{"formula": "Ba3(AsO4)2", "sg": "R-3m", "xc": "hybrid DFT (HSE06)", "unit cell volume (hexagonal axes, Z = 3) [Å³]": 619.7}
{"formula": "L10 NiZn", "sg": "P4/mmm", "xc": "WC", "unit cell volume (Z = 1) [Å³]": 23.07}
{"formula": "AgHBr2", "sg": "I4/mcm", "xc": "SG4", "unit cell volume (Z = 4) [Å³]": 312.1}
{"formula": "TbAsO4", "sg": "I41/amd", "xc": "DFT (r2SCAN)", "unit cell volume [Å³]": 317.3, "number of atoms in the cell": 24}
{"formula": "MgLa2Zn", "sg": "Fm-3m", "xc": "MS0", "unit cell volume [Å³]": 451.3, "number of formula units Z": 4, "volume per atom [Å³]": 28.21}
{"formula": "Na2Ge2Se5", "sg": "Cmcm", "xc": "MACE-MPA-0 (machine-learned potential)", "unit cell volume (72 atoms) [Å³]": 2081}
{"formula": "CaSr3Zn2", "sg": "P4mm", "xc": "DFT (PBEsol)", "unit cell volume (6 atoms) [Å³]": 201.4, "volume per atom [Å³]": 33.56}
{"formula": "cubic BaCl2", "xc": "DFT (PBEsol)", "unit cell volume (Z = 4) [Å³]": 379.5}
{"formula": "Th2Co17", "sg": "R-3m", "xc": "DFT (r2SCAN)", "unit cell volume (hexagonal axes, 57 atoms) [Å³]": 733.6}
{"formula": "ThPt2", "sg": "Fd-3m", "xc": "DFT (r2SCAN)", "unit cell volume (Z = 8) [Å³]": 474.6, "volume per atom [Å³]": 19.78}
{"formula": "Ta5W", "sg": "P-3m1", "xc": "EAM (force field)", "unit cell volume (6 atoms) [Å³]": 105.5}
{"formula": "AgNCO", "sg": "Cmcm", "xc": "MACE-MPA-0+D3(BJ) (machine-learned potential)", "unit cell volume [Å³]": 248.5, "number of formula units Z": 4}
{"formula": "Cd3As2O8", "sg": "P-1", "xc": "hybrid DFT (HSE06)", "unit cell volume (13 atoms) [Å³]": 191.2, "volume per atom [Å³]": 14.70}
{"formula": "LiCuZnGeS4", "sg": "I-4", "xc": "DFT (r2SCAN)", "unit cell volume [Å³]": 307.0, "number of formula units Z": 2, "volume per atom [Å³]": 19.19}
{"formula": "PdFePtNi9", "sg": "P4mm", "xc": "MACE-MPA-0 (machine-learned potential)", "unit cell volume (12 atoms) [Å³]": 142.2, "volume per atom [Å³]": 11.85}
{"formula": "Rb2SrSb4O12", "sg": "R-3", "xc": "r2SCAN+rVV10", "unit cell volume (hexagonal axes, Z = 3) [Å³]": 874.4}
{"formula": "KIO3", "sg": "R3c", "xc": "DFT (r2SCAN)", "unit cell volume (hexagonal axes) [Å³]": 533.4, "number of formula units Z": 6}
{"formula": "Ca2SSe", "sg": "P4/mmm", "xc": "DFT (PBEsol)", "unit cell volume [Å³]": 95.24, "number of atoms in the cell": 4}
{"formula": "CdZn3Se4", "sg": "R3m", "xc": "DFT (LDA)", "unit cell volume (hexagonal axes) [Å³]": 555.8, "number of formula units Z": 3}
{"formula": "ZnTeO4", "sg": "P2/c", "xc": "hybrid DFT (HSE06)", "unit cell volume [Å³]": 134.5, "number of formula units Z": 2}
{"formula": "Ga2SbAs3", "sg": "P3m1", "xc": "r2SCAN+rVV10", "unit cell volume [Å³]": 565.0, "number of formula units Z": 4}
{"formula": "BaScB2O6", "sg": "R-3", "xc": "SevenNet-0 (machine-learned potential)", "unit cell volume (hexagonal axes) [Å³]": 409.0, "number of atoms in the cell": 30, "volume per atom [Å³]": 13.63}
{"formula": "CsInAs", "sg": "C2/m", "xc": "DFT (PBEsol)", "unit cell volume (Z = 4) [Å³]": 415.9}
{"formula": "ZrCo4Sn", "sg": "F-43m", "xc": "hybrid DFT (HSE06)", "unit cell volume (Z = 4) [Å³]": 353.2, "volume per atom [Å³]": 14.71}
{"formula": "TiSiGe", "sg": "P2/c", "xc": "DFT (PBEsol)", "unit cell volume [Å³]": 175.5, "number of formula units Z": 4, "volume per atom [Å³]": 14.62}
{"formula": "AlNb3(PO4)6", "sg": "R3", "xc": "DFT (r2SCAN)", "unit cell volume (hexagonal axes, 102 atoms) [Å³]": 1412}
{"formula": "Lu2BiO2", "sg": "I4/mmm", "xc": "MACE-MPA-0 (machine-learned potential)", "unit cell volume [Å³]": 189.6, "number of formula units Z": 2, "volume per atom [Å³]": 18.96}
{"formula": "ScPd2Zn2", "sg": "R-3m", "xc": "DFT (r2SCAN)", "unit cell volume (hexagonal axes) [Å³]": 232.8, "number of formula units Z": 3, "volume per atom [Å³]": 15.52}
{"formula": "Ti4Pt3RuSi8", "sg": "Pm", "xc": "DFT (r2SCAN)", "unit cell volume [Å³]": 247.9, "number of atoms in the cell": 16}
{"formula": "ZnCl2", "sg": "R-3m", "xc": "PET-OMat-S+D3(BJ) (machine-learned potential)", "unit cell volume (hexagonal axes, Z = 3) [Å³]": 191.5, "volume per atom [Å³]": 21.27}
{"formula": "TaMnRh6", "sg": "P4/mmm", "xc": "DFT (r2SCAN)", "unit cell volume [Å³]": 113.0, "number of formula units Z": 1}
{"formula": "Mg5ZrTa2N8", "sg": "C2/m", "xc": "DFT (r2SCAN)", "unit cell volume [Å³]": 341.1, "number of atoms in the cell": 32}